r2SCAN predicts that Ni2TiGe (P63/mmc) has a states at the Fermi level of 0.80 per eV per atom.
r²SCAN+rVV10 shifted to the HSE06 gap gives Mg₃BiSb (P2₁/m) a calculated onset above band gap of 0.69 eV, an onset of direct absorption at 10 per μm of 2.29 eV, a direct absorption at 589 nm of 6.0 per μm and an efficiency of an ideal solar cell 0.5 μm thick by direct absorption of 12.7 %.
r2SCAN predicts that CuAuSeS3 (P21/m) has a gap slope with pressure of -54.7 meV/GPa, a calculated gap slope with log volume of 1.93 eV, a calculated least direct gap slope with log volume of 0.43 eV and a hydrostatic bulk modulus of 35.2 GPa.
r2SCAN predicts that V₃Ni₄As₄ (Pm) has a shear modulus of 72.0 GPa, a Young's modulus of 184 GPa, a Poisson ratio of 0.28, a density of 7.42 g/cm³, a hydrostatic bulk modulus of 137 GPa and a universal anisotropy index of 0.13.
r2SCAN predicts that Ti₁₂MoSn₃ (Pmmm) has a magnetic moment of 0.0 μB per atom.
r2SCAN predicts that the Al_Ga–S_O complex in beta-Ga₂O₃ has a metastable transition level above valence band (+3/+2) of -0.16 eV, a metastable transition level above valence band (+2/+1) of 0.89 eV and a metastable transition level above valence band (+1/0) of 0.46 eV.
r²SCAN-L gives ReAlGe (P4/nmm) a formation energy of -0.2 eV per atom.
r²SCAN+rVV10 gives Fr₂LiEuCl₆ (Fm3̄m) a magnetisation of 0.24 T.